GeBi2Te4 on GaS by r²SCAN+rVV10 => areal binding energy 13.33 meV/Å^2, vertical distance between the layers 3.578 Å